r²SCAN run on CuAl3As2Se2 (No. 115) finished: band gap's slope at 300 K (by thermal expansion) = -0.10 meV/K, band gap's zero point shift (by thermal expansion) = 2 meV, band gap's shift at 300 K (by thermal expansion) = 2 meV